Calculated properties

1. Rh2TiGa (space group I4/mmm): DFT-r2SCAN gallium electric field gradient (Vzz) -0.29 ×10²¹ V/m², gallium electric field gradient (EFG) asymmetry parameter 0.00, magnitude of CQ(Ga) 1.19 MHz, highest zero-field quadrupole resonance frequency of the Ga nuclei 0.596 MHz
2. tetragonal Ge₄Ni (space group I4/mmm): DFT-r2SCAN nickel electric field gradient (Vzz) -0.38 ×10²¹ V/m², nickel electric field gradient (EFG) asymmetry parameter 0.00, magnitude of CQ(Ni) 1.49 MHz, highest zero-field quadrupole resonance frequency of the Ni nuclei 0.747 MHz, germanium electric field gradient (Vzz) 5.49 ×10²¹ V/m², germanium electric field gradient (EFG) asymmetry parameter 0.24
3. tetragonal Au₂PtY (space group I4̄m2): DFT-r2SCAN yttrium electric field gradient (Vzz) -2.78 ×10²¹ V/m², yttrium electric field gradient (EFG) asymmetry parameter 0.00
4. Sc3Rh2Ga3Ge (space group P-62m): DFT-r2SCAN gallium electric field gradient (Vzz) -9.27 ×10²¹ V/m², gallium electric field gradient (EFG) asymmetry parameter 0.71, magnitude of CQ(Ga) 38.3 MHz, highest zero-field quadrupole resonance frequency of the Ga nuclei 20.7 MHz, germanium electric field gradient (Vzz) 1.75 ×10²¹ V/m², germanium electric field gradient (EFG) asymmetry parameter 0.00
5. tetragonal AuCu₂GaSe₄ (space group I4̄2m): DFT-r2SCAN copper electric field gradient (Vzz) -0.55 ×10²¹ V/m², copper electric field gradient (EFG) asymmetry parameter 0.00, magnitude of CQ(Cu) 2.93 MHz, highest zero-field quadrupole resonance frequency of the Cu nuclei 1.47 MHz, gallium electric field gradient (Vzz) -1.38 ×10²¹ V/m², gallium electric field gradient (EFG) asymmetry parameter 0.00
6. YSe2Cl2 (space group C2/m): r2SCAN+rVV10 yttrium electric field gradient (Vzz) 3.09 ×10²¹ V/m², yttrium electric field gradient (EFG) asymmetry parameter 0.65, chlorine electric field gradient (Vzz) 3.75 ×10²¹ V/m², chlorine electric field gradient (EFG) asymmetry parameter 0.99, magnitude of CQ(Cl) 7.41 MHz, highest zero-field quadrupole resonance frequency of the Cl nuclei 4.27 MHz
7. tetragonal NiRhSn₂Sr (space group P4/nmm): DFT-r2SCAN strontium electric field gradient (Vzz) -0.25 ×10²¹ V/m², strontium electric field gradient (EFG) asymmetry parameter 0.00, magnitude of CQ(Sr) 1.84 MHz, highest zero-field quadrupole resonance frequency of the Sr nuclei 0.306 MHz, nickel electric field gradient (Vzz) -2.71 ×10²¹ V/m², nickel electric field gradient (EFG) asymmetry parameter 0.00
8. tetragonal Ga₂Pd₇Zr (space group I4/mmm): DFT-r2SCAN zirconium electric field gradient (Vzz) -1.35 ×10²¹ V/m², zirconium electric field gradient (EFG) asymmetry parameter 0.00, magnitude of CQ(Zr) 5.75 MHz, highest zero-field quadrupole resonance frequency of the Zr nuclei 1.72 MHz, gallium electric field gradient (Vzz) -0.98 ×10²¹ V/m², gallium electric field gradient (EFG) asymmetry parameter 0.00
9. cubic InNb₃ (space group Pm3̄n): DFT-r2SCAN niobium electric field gradient (Vzz) 8.28 ×10²¹ V/m², niobium electric field gradient (EFG) asymmetry parameter 0.00, magnitude of CQ(Nb) 64.1 MHz, highest zero-field quadrupole resonance frequency of the Nb nuclei 10.7 MHz, indium electric field gradient (Vzz) 0.00 ×10²¹ V/m²
10. orthorhombic AgBaLuSe₃ (space group Cmcm): r2SCAN+rVV10 silver electric field gradient (Vzz) -2.30 ×10²¹ V/m², silver electric field gradient (EFG) asymmetry parameter 0.96, barium electric field gradient (Vzz) 0.44 ×10²¹ V/m², barium electric field gradient (EFG) asymmetry parameter 0.87, magnitude of CQ(Ba) 2.53 MHz, highest zero-field quadrupole resonance frequency of the Ba nuclei 1.42 MHz
11. Ba6RhN2 (space group C2/m): r2SCAN+rVV10 rhodium electric field gradient (Vzz) 3.26 ×10²¹ V/m², rhodium electric field gradient (EFG) asymmetry parameter 0.85, nitrogen electric field gradient (Vzz) -0.61 ×10²¹ V/m², nitrogen electric field gradient (EFG) asymmetry parameter 0.22, magnitude of CQ(N) 0.301 MHz, highest zero-field quadrupole resonance frequency of the N nuclei 0.242 MHz
12. monoclinic Cu₄Rb₂S₉Y₄ (space group C2/m): DFT-r2SCAN rubidium electric field gradient (Vzz) -3.14 ×10²¹ V/m², rubidium electric field gradient (EFG) asymmetry parameter 0.70, magnitude of CQ(Rb) 10.1 MHz, highest zero-field quadrupole resonance frequency of the Rb nuclei 5.47 MHz
13. Rb4CdU3O12 (space group Im-3m): DFT-r2SCAN rubidium electric field gradient (Vzz) 0.70 ×10²¹ V/m², rubidium electric field gradient (EFG) asymmetry parameter 0.00, magnitude of CQ(Rb) 2.25 MHz, highest zero-field quadrupole resonance frequency of the Rb nuclei 1.13 MHz, cadmium electric field gradient (Vzz) 0.00 ×10²¹ V/m², uranium electric field gradient (Vzz) 30.0 ×10²¹ V/m²
14. hexagonal Ag₂AlSc (space group P6₃/mmc): DFT-r2SCAN aluminum electric field gradient (Vzz) 3.47 ×10²¹ V/m², aluminum electric field gradient (EFG) asymmetry parameter 0.00, magnitude of CQ(Al) 12.3 MHz, highest zero-field quadrupole resonance frequency of the Al nuclei 3.70 MHz
15. In3ZrF7 (space group P1): r2SCAN+rVV10 zirconium electric field gradient (Vzz) 1.79 ×10²¹ V/m², zirconium electric field gradient (EFG) asymmetry parameter 0.99, magnitude of CQ(Zr) 7.60 MHz, highest zero-field quadrupole resonance frequency of the Zr nuclei 2.02 MHz
16. orthorhombic AlBr₅Li₂ (space group Pnnm): r2SCAN+rVV10 aluminum electric field gradient (Vzz) 0.78 ×10²¹ V/m², aluminum electric field gradient (EFG) asymmetry parameter 0.48, magnitude of CQ(Al) 2.77 MHz, highest zero-field quadrupole resonance frequency of the Al nuclei 0.798 MHz
17. orthorhombic FeZn₅ (space group Cmmm): DFT-r2SCAN iron electric field gradient (Vzz) -0.18 ×10²¹ V/m², iron electric field gradient (EFG) asymmetry parameter 0.87
18. monoclinic Sb₃Se₆Sr (space group P2₁/m): r2SCAN+rVV10 strontium electric field gradient (Vzz) -2.93 ×10²¹ V/m², strontium electric field gradient (EFG) asymmetry parameter 0.09, magnitude of CQ(Sr) 21.6 MHz, highest zero-field quadrupole resonance frequency of the Sr nuclei 3.59 MHz
19. tetragonal Au₃Ba₂GeIn₄ (space group P4̄m2): DFT-r2SCAN barium electric field gradient (Vzz) -3.30 ×10²¹ V/m², barium electric field gradient (EFG) asymmetry parameter 0.84, magnitude of CQ(Ba) 18.8 MHz, highest zero-field quadrupole resonance frequency of the Ba nuclei 10.5 MHz, germanium electric field gradient (Vzz) -10.5 ×10²¹ V/m², germanium electric field gradient (EFG) asymmetry parameter 0.00
20. Pr6N3S4Br (space group Pnma): DFT-r2SCAN bromine electric field gradient (Vzz) -4.14 ×10²¹ V/m², bromine electric field gradient (EFG) asymmetry parameter 0.89, magnitude of CQ(Br) 30.9 MHz, highest zero-field quadrupole resonance frequency of the Br nuclei 17.4 MHz
21. tetragonal Ba₂Ga₃Ge₄Mg (space group P4̄m2): DFT-r2SCAN barium electric field gradient (Vzz) 2.60 ×10²¹ V/m², barium electric field gradient (EFG) asymmetry parameter 0.46, magnitude of CQ(Ba) 14.8 MHz, highest zero-field quadrupole resonance frequency of the Ba nuclei 7.68 MHz, magnesium electric field gradient (Vzz) -0.12 ×10²¹ V/m², magnesium electric field gradient (EFG) asymmetry parameter 0.00
22. triclinic C₈H₉N₃O (space group P1̄): r2SCAN+rVV10 oxygen electric field gradient (Vzz) -13.6 ×10²¹ V/m², oxygen electric field gradient (EFG) asymmetry parameter 0.51, magnitude of CQ(O) 8.43 MHz, highest zero-field quadrupole resonance frequency of the O nuclei 2.42 MHz
23. triclinic BrI₄Rb (space group P1̄): r2SCAN+rVV10 rubidium electric field gradient (Vzz) -2.70 ×10²¹ V/m², rubidium electric field gradient (EFG) asymmetry parameter 0.22, magnitude of CQ(Rb) 8.73 MHz, highest zero-field quadrupole resonance frequency of the Rb nuclei 4.40 MHz, bromine electric field gradient (Vzz) -29.6 ×10²¹ V/m², bromine electric field gradient (EFG) asymmetry parameter 0.37
24. SrGeF4 (space group P4/nmm): r2SCAN+rVV10 strontium electric field gradient (Vzz) 1.70 ×10²¹ V/m², strontium electric field gradient (EFG) asymmetry parameter 0.00, magnitude of CQ(Sr) 12.6 MHz, highest zero-field quadrupole resonance frequency of the Sr nuclei 2.09 MHz, germanium electric field gradient (Vzz) -18.9 ×10²¹ V/m², germanium electric field gradient (EFG) asymmetry parameter 0.00
25. VMn2Pd5 (space group Pbam): DFT-r2SCAN vanadium electric field gradient (Vzz) 0.68 ×10²¹ V/m², vanadium electric field gradient (EFG) asymmetry parameter 0.16, magnitude of CQ(V) 0.856 MHz, highest zero-field quadrupole resonance frequency of the V nuclei 0.183 MHz, manganese electric field gradient (Vzz) -0.73 ×10²¹ V/m², manganese electric field gradient (EFG) asymmetry parameter 0.41
26. MgZrInAl (space group Pmmm): DFT-r2SCAN aluminum electric field gradient (Vzz) 2.68 ×10²¹ V/m², aluminum electric field gradient (EFG) asymmetry parameter 0.72, magnitude of CQ(Al) 9.51 MHz, highest zero-field quadrupole resonance frequency of the Al nuclei 2.63 MHz
27. trigonal Cs₂F₆S (space group P3̄m1): DFT-r2SCAN cesium electric field gradient (Vzz) 3.50 ×10²¹ V/m², cesium electric field gradient (EFG) asymmetry parameter 0.00, magnitude of CQ(Cs) 0.290 MHz, highest zero-field quadrupole resonance frequency of the Cs nuclei 0.062 MHz, sulfur electric field gradient (Vzz) -0.053 ×10²¹ V/m², sulfur electric field gradient (EFG) asymmetry parameter 0.00
28. cubic InNb₄S₈ (space group F4̄3m): DFT-r2SCAN indium electric field gradient (Vzz) 0.00 ×10²¹ V/m², niobium electric field gradient (Vzz) 1.87 ×10²¹ V/m², niobium electric field gradient (EFG) asymmetry parameter 0.00, magnitude of CQ(Nb) 14.4 MHz, highest zero-field quadrupole resonance frequency of the Nb nuclei 2.41 MHz
29. tetragonal Cl₄I₂K₂Ti (space group I4/mmm): r2SCAN+rVV10 potassium electric field gradient (Vzz) 0.83 ×10²¹ V/m², potassium electric field gradient (EFG) asymmetry parameter 0.00, magnitude of CQ(K) 1.21 MHz, highest zero-field quadrupole resonance frequency of the K nuclei 0.607 MHz, titanium electric field gradient (Vzz) 4.81 ×10²¹ V/m², titanium electric field gradient (EFG) asymmetry parameter 0.00
30. cubic CsNa₃O₁₂Pa₄ (space group Im3̄): DFT-r2SCAN cesium electric field gradient (Vzz) 0.00 ×10²¹ V/m², sodium electric field gradient (Vzz) 1.77 ×10²¹ V/m², sodium electric field gradient (EFG) asymmetry parameter 0.13, magnitude of CQ(Na) 4.46 MHz, highest zero-field quadrupole resonance frequency of the Na nuclei 2.24 MHz, protactinium electric field gradient (Vzz) 18.7 ×10²¹ V/m²
31. spinel Se₄Y₂Zn: r2SCAN+rVV10 yttrium electric field gradient (Vzz) 2.14 ×10²¹ V/m², yttrium electric field gradient (EFG) asymmetry parameter 0.00, zinc electric field gradient (Vzz) 0.00 ×10²¹ V/m², selenium electric field gradient (Vzz) 14.8 ×10²¹ V/m², selenium electric field gradient (EFG) asymmetry parameter 0.00
32. monoclinic Bi₂ErRb₃S₆ (space group C2/m): r2SCAN+rVV10 bismuth electric field gradient (Vzz) -1.05 ×10²¹ V/m², bismuth electric field gradient (EFG) asymmetry parameter 0.10, magnitude of CQ(Bi) 10.7 MHz, highest zero-field quadrupole resonance frequency of the Bi nuclei 1.79 MHz